Calculated properties

When CuCsFr₃Br₃ [Amm2, orthorhombic] is calculated with vdW-DF2, the ΔH_mix relative to Fr₄CuBr₃ (Cmmm) and Cs₄CuBr₃ (Cmmm) is 0.946 meV per atom.